Calculated properties

According to HSE06 with spin–orbit coupling, CuAu-ordered GaAs0.5P0.5 has an undoped Seebeck coefficient α at 900 K (scattering rate ∝ DOS) of -342 μV K⁻¹.